Computed values

Q: What does r2SCAN+D3(BJ) give for a two-dimensional (2D) nanosheet of O1 Sb1 Se1 (C2) (2 layers)?
A: The cleavage energy is 0.41 J/m².

Task: estimate the HSE06+D3 result for a two-dimensional (2D) nanosheet of scandium(III) selenide (R-3m) (1 layer).
Answer: cleavage energy 0.23 J/m²

Q: What does r2SCAN+D3(BJ)+SOC give for a two-dimensional (2D) nanosheet of S2 Se6 Sn3 Ta1 (P2/m) (2 layers)?
A: The cleavage energy is 0.32 J/m².

Task: estimate the rev-vdW-DF2 result for a two-dimensional (2D) nanosheet of As1 S4 Y1 (P-1) (2 layers).
Answer: cleavage energy 0.27 J/m²

Task: estimate the rVV10 result for a two-dimensional (2D) nanosheet of Pb1 Te2 Zn1 (P3m1) (2 layers).
Answer: cleavage energy 0.35 J/m²

Task: estimate the DFT-LDA result for a two-dimensional (2D) nanosheet of ordered GaSe0.5S0.5 (R3m) (2 layers).
Answer: cleavage energy 0.15 J/m²

Q: What does rVV10 give for a two-dimensional (2D) nanosheet of 2H-niobium ditelluride (2 layers)?
A: The cleavage energy is 0.56 J/m².

Task: estimate the MACE-MPA-0+D3(BJ) (machine-learned potential) result for a two-dimensional (2D) nanosheet of Ca1 Mg1 P2 Se6 (R3) (2 layers).
Answer: cleavage energy 0.30 J/m²

Q: What does DFT-LDA give for a two-dimensional (2D) nanosheet of Ge2 Sn1 Te3 (P3m1) (1 layer)?
A: The cleavage energy is 0.93 J/m².

Task: estimate the r2SCAN+D3(BJ) result for a two-dimensional (2D) nanosheet of Se1 Te1 W1 (C2/m) (2 layers).
Answer: cleavage energy 0.43 J/m²

Task: estimate the rev-vdW-DF2 result for a two-dimensional (2D) nanosheet of H1 S2 Ta1 (R3m) (1 layer).
Answer: cleavage energy 0.35 J/m²

Q: What does HSE06+D3 give for a sheet of SnSSe (P2/m) (2 layers)?
A: The cleavage energy is 0.22 J/m².

Q: What does r2SCAN+D4 give for a two-dimensional (2D) nanosheet of At3 La1 (Cmcm) (2 layers)?
A: The cleavage energy is 0.19 J/m².

Task: estimate the MACE-MPA-0+D3(BJ) (machine-learned potential) result for a sheet of Sb2OSSe (C2/m) (2 layers).
Answer: cleavage energy 0.52 J/m²

Q: What does rev-vdW-DF2 give for a two-dimensional (2D) nanosheet of Ag2 Cl6 Te1 (R-3) (2 layers)?
A: The cleavage energy is 0.23 J/m².

Q: What does HSE06+D3 give for a two-dimensional (2D) nanosheet of Hf2 Se6 Ti1 (P-31m) (4 layers)?
A: The cleavage energy is 0.27 J/m².

Q: What does rVV10 give for a two-dimensional (2D) nanosheet of I6 Li2 Pd1 (P-31m) (1 layer)?
A: The cleavage energy is 0.26 J/m².

Task: estimate the r2SCAN+D3(BJ) result for a two-dimensional (2D) nanosheet of Al2 Br3 P3 Si2 (P31m) (2 layers).
Answer: cleavage energy 0.21 J/m²

Q: What does r2SCAN+D3(BJ) give for a sheet of Ca2CdI6 (P-31m) (4 layers)?
A: The cleavage energy is 0.18 J/m².

Q: What does rVV10 give for a two-dimensional (2D) nanosheet of manganese ditelluride (P-3m1) (1 layer)?
A: The cleavage energy is 0.48 J/m².

Q: What does r2SCAN+D3(BJ) give for a two-dimensional (2D) nanosheet of ordered MoSe0.5S1.5 (Pm) (1 layer)?
A: The cleavage energy is 0.44 J/m².

Task: estimate the r2SCAN+D3(BJ) result for a two-dimensional (2D) nanosheet of alpha-titanium trichloride (2 layers) (remark: doubtful: the cells may be in different spin or electronic states, so their differences needn't come from the stated change).
Answer: cleavage energy 0.08 J/m²

Task: estimate the PET-MAD-S 1.6+D3(BJ) (machine-learned potential) result for a two-dimensional (2D) nanosheet of ordered InTe0.5S0.5 (R3m) (3 layers).
Answer: cleavage energy 0.33 J/m²

Q: What does rVV10 give for a two-dimensional (2D) nanosheet of Se7 Ta1 Te1 Zr3 (Cm) (1 layer)?
A: The cleavage energy is 0.41 J/m².

Task: estimate the r2SCAN+rVV10 result for a sheet of ZrReS4 (C2/m) (2 layers).
Answer: cleavage energy 0.36 J/m²

Task: estimate the PET-OMat-S+D3(BJ) (machine-learned potential) result for a two-dimensional (2D) nanosheet of Mo2 S4 Te2 W1 (Cm) (2 layers).
Answer: cleavage energy 0.58 J/m²

Task: estimate the r2SCAN+rVV10 result for a two-dimensional (2D) nanosheet of germanium monosulfide (P3m1) (2 layers).
Answer: cleavage energy 0.31 J/m²

Task: estimate the r2SCAN+D3(BJ) result for a two-dimensional (2D) nanosheet of ordered MoS0.5Se0.5Te (C2/m) (2 layers).
Answer: cleavage energy 0.48 J/m²

Task: estimate the r2SCAN+D3(BJ) result for a sheet of Zr2S3Se (C2/m) (1 layer).
Answer: cleavage energy 0.31 J/m²

Q: What does rVV10 give for a two-dimensional (2D) nanosheet of Ce1 H2 O6 P2 (P-3m1) (1 layer)?
A: The cleavage energy is 0.28 J/m².

Q: What does r2SCAN+D3(BJ) give for a sheet of VPt2S4Te2 (C2/m) (2 layers)?
A: The cleavage energy is 0.39 J/m².

Task: estimate the r2SCAN+D3(BJ) result for a two-dimensional (2D) nanosheet of Ga5 In1 S4 Se2 (Cm) (2 layers).
Answer: cleavage energy 0.30 J/m²